First-principles data

Q: What does r2SCAN+U+rVV10 shifted to the HSE06 gap give for trigonal NiMn(OH)2Cl2 (P3m1)?
A: The direct absorption onset at α = 1 μm⁻¹ is 4.03 eV, the calculated optical absorption onset relative to E_g is 0.40 eV, the direct absorption onset at α = 10 μm⁻¹ is 5.54 eV, the coefficient of direct absorption for 589 nm light is 0.00 per μm and the ideal solar cell efficiency for a 0.5 μm thick absorber with direct absorption only is 0.1 %.

Task: estimate the r2SCAN meta-GGA result for trigonal CdSnS (P3m1) ((0001) biaxial strain, ε = -1.2%).
Answer: a 3.847 Å, length of lattice vector c 5.520 Å, calculated density 6.176 g cm⁻³, avg. NN distance r_NN 2.782 Å, d_min(Sn–first shell) 2.831 Å and longest Sn–neighbour distance in the first coordination sphere 3.078 Å

Task: estimate the r2SCAN with HSE06's shift result for amorphous Sb0.52Se0.21Te0.14S0.13 (remark: a learned potential made the glass).
Answer: RI at 1550 nm 4.532

Q: What does r2SCAN meta-GGA give for orthorhombic CuHfZrS4 (Imma)?
A: The minimum Cu–S interatomic distance is 2.27 Å, the minimum Hf–S interatomic distance is 2.55 Å and the minimum Zr–S interatomic distance is 2.58 Å.

Q: What does r2SCAN meta-GGA give for orthorhombic aluminum tungstate?
A: The mean atomic volume is 15 A^3/atom.

Q: What does r2SCAN+rVV10 give for monoclinic Cs3KCu2P2 (Pm)?
A: The P 3p orbital occupancy per atom is 4.6 and the phosphorus 3p band centre (filled states only, valence band top at zero) is -1.77 eV.

Q: What does r2SCAN+rVV10 give for NaLaNb4O12 (I4/mmm)?
A: The calculated density is 4.96 g cm⁻³, the energy relative to the most stable decomposition products is 42 meV/atom and the cohesive energy (E_coh) is 6.74 eV atom⁻¹.

Task: estimate the HSE06 hybrid DFT result for cubic RbKTe (F-43m).
Answer: calculated smallest direct gap 2.98 eV, calculated band gap with SOC 2.63 eV and calculated lowest direct energy gap with spin–orbit effects 2.76 eV

Task: estimate the HSE06 hybrid DFT result for cubic LaSc3S4 (Pm-3m) ((001) biaxial strain, ε = +1.5%).
Answer: electronic DOS in a window of about ±0.2 eV centered on the Fermi energy 0.482 states/eV per atom, E_strain 6.817 meV/atom and average in-plane stress (tensile positive) 3.497 GPa

Q: What does r2SCAN+rVV10 give for fcc Pd(110)/cubic AlP(110) (remark: this method failed a lab check: work of separation)?
A: The W_sep is 2.82 J/m^2.

Q: What does r2SCAN meta-GGA give for monoclinic Sc2Cr4Fe3C3 (C2/c)?
A: The ⟨q_Bader⟩(Sc) is 1.62 e, the ⟨q_Bader⟩(Cr) is 0.82 e, the ⟨q_Bader⟩(Fe) is -0.57 e and the ⟨q_Bader⟩(C) is -1.59 e.

Task: estimate the r2SCAN+SOC result for electron transport in orthorhombic BaCu2SiTe4 (I222) (remark: The undoped crystal's own electrons and holes change the coefficient by 10 μV/K or more up to 10¹⁸ per cm³ at 300 K, up to 10¹⁹ at 600 K and up to 10¹⁹ at 900 K, and the second set's often at heavier doping and lower temperature too. Those values hang on the gap, and on giving electrons and holes the same relaxation time. r2SCAN usually makes a gap too narrow. HSE06 gives these bands a gap of 0.59 eV).
Answer: S (900 K, doping 1e+18 cm⁻³) -40 μV/K, S (900 K, doping 1e+19 cm⁻³) -80 μV/K and S (900 K, doping 1e+20 cm⁻³) -121 μV/K

Q: What does r2SCAN meta-GGA give for monoclinic Cs3RbHg2Sn2 (Pm)?
A: The calculated energy band gap is 0.6 eV.

Task: estimate the r2SCAN+rVV10 result for C30H30O4 (P-1).
Answer: calculated smallest direct gap 1.25 eV

Q: What does Boltzmann equation in r2SCAN give for orthorhombic gallium monoxide (Imm2)?
A: The relative coherence contribution to the lattice thermal conductivity at 300 K (BTE, r2SCAN) is 0.20 %, the lattice thermal conductivity anisotropy κ_max/κ_min at 300 K (r2SCAN) is 1.9, the smallest principal value of the lattice thermal conductivity tensor at 300 K calculated with the r²SCAN functional is 22.82 W/(m K), the mean fractional phonon linewidth ⟨Γ/ω⟩ at T = 300 K from r²SCAN is 0.8 % and the average lattice thermal conductivity at 300 K from the Boltzmann transport equation with r2SCAN is 32.72 W/(m K).

Task: estimate the r2SCAN with HSE06 band edges result for Sn on the Ag site (Sn_Ag) in tetragonal Ag2BeSnS4 (I-4) (2c position, (x, y, z) = (0, 0.5, 0.25), growth chemical potentials minimizing the defect's E_form).
Answer: formation energy (E_F = E_g/2) 1.41 eV